Calculated properties

compound, symmetry, functional, remark, result
Pb₄S₃Se, C2/m, DFT-HSE06, -, conventional cell volume 436.1 Å³; number of formula units Z 2
rutile HfO2, P42/mnm, DFT (LDA), -, cell volume V (6 atoms) 72.57 Å³
K4LiSn2N3, P21, DFT-r2SCAN, -, unit cell volume 2173 Å³; number of formula units Z 8
Sn₂Zn₄TeSe₅, C2/m, DFT-HSE06, -, unit cell volume 537.9 Å³; number of formula units Z 2
SnZrSi₂O₈, P1, DFT-PBE, -, volume of the conventional unit cell 229.5 Å³; number of atoms in the cell 12
OsGdB₄, Pbam, PBE+U, -, unit cell volume (Z = 4) 250.8 Å³
Mo3N2, R-3c, r²SCAN+D3(BJ), -, "conventional cell volume (hexagonal axes, Z = 6) 336.3 Å³"
CaMgFeTe3, P21/m, DFT-r2SCAN, -, unit-cell volume 1108 Å³; number of formula units Z 6
InCuNiZr, F4̄3m, DFT-HSE06, -, unit cell volume 253.7 Å³; number of formula units Z 4
SnSrN₂, R3̄m, DFT-PBE, -, cell volume V (hexagonal axes) 178.0 Å³; number of atoms in the cell 12
ReCrSc₂CSi₂, P1, DFT-r2SCAN, -, conventional cell volume (Z = 1) 103.8 Å³; volume per atom 14.83 Å³
Cd6S3SeTe2, P3m1, Stillinger-Weber (force field), -, unit-cell volume (Z = 1) 337.2 Å³; volume per atom 28.10 Å³
P₂O₂Br₈, P1̄, r²SCAN+D4, -, unit cell volume (Z = 1) 386.4 Å³
Pr₂Ca₁₃, P1̄, DFT-r2SCAN, -, volume of the unit cell 635.4 Å³; number of atoms in the cell 15; volume per atom 42.36 Å³
AuSi₄P₂, C2/m, DFT-r2SCAN, -, cell volume (Z = 2) 250.3 Å³
NiCoGeSi, P2₁/m, SevenNet-0 (machine-learned potential), -, unit-cell volume 100.6 Å³; number of atoms in the cell 8
ReOsO₆, P4/mmm, DFT-r2SCAN, -, unit cell volume 104.6 Å³; number of atoms in the cell 8; volume per atom 13.07 Å³
AuAlSSe, I212121, DFT-r2SCAN, -, unit cell volume (16 atoms) 358.9 Å³
In₄NAs₂Bi, Cm, PET-OMAD-S (machine-learned potential), -, unit-cell volume 426.9 Å³; number of formula units Z 2
Ru₂AcB₂, Fddd, DFT-PBE, -, volume of the unit cell (Z = 8) 633.2 Å³
TaNb4N5, R-3m, DFT-r2SCAN, -, unit cell volume (hexagonal axes) 321.9 Å³; number of formula units Z 3; volume per atom 10.73 Å³
LaB₄C₄, P6̄m2, DFT-PBEsol, -, conventional cell volume 115.2 Å³; number of atoms in the cell 9; volume per atom 12.80 Å³
IrCs₃H₆, Fm3̄m, DFT-HSE06, -, unit cell volume (Z = 4) 758.5 Å³
Rb₄TeSeS₄, Cm, DFT-PBEsol, -, conventional cell volume 604.2 Å³; number of formula units Z 2
AuAg₂RbS₂, C2/c, DFT-PBEsol, -, unit cell volume (24 atoms) 658.4 Å³
HgZn₅Se₆, P1, PET-OMAD-S (machine-learned potential), -, unit cell volume 251.7 Å³; number of formula units Z 1
Cr3Ir, Pm-3n, DFT-r2SCAN, -, volume of the conventional unit cell (Z = 2) 104.8 Å³
Hf2SnSiO8, P-1, DFT-PBEsol, -, unit-cell volume 133.0 Å³; number of formula units Z 1; volume per atom 11.08 Å³
BaSiN₂, Cccm, DFT-r2SCAN, -, unit cell volume 509.4 Å³; number of formula units Z 8
PtMnAs, P4/nmm, DFT-PBE, -, unit cell volume (Z = 2) 99.06 Å³
Sn₂Zn₂S₃Se, Cm, DFT-r2SCAN, doubtful: it relaxed to a cell whose proportions differ from the given one's by over 8%, conventional cell volume 436.6 Å³; number of formula units Z 2
Hf₄UC₅, R3̄m, r²SCAN+rVV10, -, "cell volume V (hexagonal axes, 30 atoms) 388.8 Å³"